Simulation summary

Crystal & Symmetry & System & Theory & Remark & Result \\
\hline
CaCuSe$_3$Y & Cmcm, #63 & - & r²SCAN & - & electron Fröhlich parameter α$_e$ 1.72; polaron binding energy E$_{pol}$ (electron) 48 meV; m*$_{pol}$ (electron) 1.1 m₀; hole Fröhlich parameter α$_h$ 1.66; binding energy of the hole polaron 47 meV; effective mass of the hole polaron 1.1 m₀ \\
Co2TaO5 & P-1 & transition: Néel & HSE06 fit to orders, Monte Carlo & - & T_N (HSE06, fit to magnetic configurations) 32 K \\
AlNb$_2$Ni$_9$ & P4/mmm, #123 & - & r²SCAN & - & ħω_p (intraband, unscreened) 2.31 eV; minimum unscreened ħω_p over polarizations 1.80 eV; energy of the lowest plasmon mode 16.40 eV; α$_s$ (opaque sample) 37 %; daylight transmission at 10 nm thickness 11 %; width of the hyperbolic region 0.00 eV \\
Cs2RbVOF5 & I4mm & - & r2SCAN+U & - & hull distance 0.0 meV per atom; crystallographic density D$_x$ 4.40 g/cm^3 \\
Y6CuTe2 & P-62m & - & r2SCAN+rVV10 & - & yttrium 4d occupation number per atom 2.2; centre of gravity of the occupied Y 4d states with respect to the Fermi energy -1.57 eV; copper 3d occupation number per atom 9.6; centre of gravity of the occupied Cu 3d states with respect to the Fermi energy -3.41 eV; tellurium 5s occupation number per atom 1.6; centre of gravity of the occupied Te 5s states with respect to the Fermi energy -12.56 eV \\
Ca$_4$FeO$_{24}$Si$_8$Zn$_3$ & P1, #1 & - & r2SCAN+U & - & nearest-neighbour Si–O distance 1.59 Å; nearest-neighbour Fe–O distance 2.06 Å; nearest-neighbour Zn–O distance 2.06 Å; nearest-neighbour Ca–O distance 2.32 Å \\
Mg$_3$O$_6$W & R$\bar{3}$, #148 & - & GW (G₀W₀@r2SCAN) & - & theoretical VBM–CBM gap 5.63 eV \\
Ba$_5$FO$_{12}$V$_3$ & P6$_3$/m, #176 & Cl-on-O substitution, Wyck. 12i, x/a = 0.09, y/b = 0.35, z/c = 0.58 & r2SCAN with HSE06 band edges & further charges may be stable & emission bandwidth at 300 K for hole capture by a center of charge 0 0.68 eV \\